Computed values

According to r²SCAN with the coupling to phonons, Ti4ON3 (Pm-3m) has a linear specific heat coefficient γel (r2SCAN, incl. any SOC correction) of 19.45 mJ/(mol K²).

At the r2SCAN level, the hafnium niobium phosphide HfNb₂P (Cmcm) shows a mass density of 9.43 g/cm3, an E_hull (compound itself excluded from the hull) of 3 meV per atom and a N(EF) of 0.40 per eV per atom.

At the HSE06 level, the rubidium tin bromide Rb₂Sn₃Br₈ (C2/m) shows a calculated minimum direct band gap of 3.38 eV.

According to r²SCAN+rVV10 with HSE06 band edges, a Bi antisite on the Sb site in BiSbTe₃ (P2/m) (under the most favorable growth conditions for the defect) has a formation energy for EF in the middle of the band gap of -0.02 eV.